Calculated properties

C₁₆H₂₂Br₂N₂ in P-1, no. 2 was studied in r²SCAN+rVV10, where its unit-cell volume (42 atoms) equals 392.3 Å³.

TiSiC2 in R3m was studied in r2SCAN meta-GGA, where its unit-cell volume (hexagonal axes) equals 140.7 Å³ and its number of atoms in the cell equals 12.

CoMoZrHf in P4mm, no. 99 was studied in MS-B86bl, where its unit-cell volume (Z = 1) equals 68.50 Å³.

CdHgSe₂ in P3m1, no. 156 was studied in Stillinger-Weber (force field), where its unit-cell volume equals 111.7 Å³, its number of formula units Z equals 1 and its volume per atom equals 27.91 Å³.

Within r2SCAN meta-GGA, CaCs₄F₆ in R-3, no. 148 is found to have a unit-cell volume (hexagonal axes, 33 atoms) of 842.2 Å³ and a volume per atom of 25.52 Å³.

ordered Mg₀.₂Zn₀.₈O in Immm, no. 71 was studied in rigid-ion Morse (force field), where its unit-cell volume equals 182.9 Å³ and its number of atoms in the cell equals 20.

Within DFT (PBEsol), PtFeSc₄ in P4/mmm, no. 123 is found to have a unit-cell volume of 115.2 Å³, a number of formula units Z of 1 and a volume per atom of 19.20 Å³.

pilsenite (Bi4Te3) in R-3m was studied in r²SCAN+rVV10, where its unit-cell volume (hexagonal axes) equals 727.4 Å³ and its number of atoms in the cell equals 21.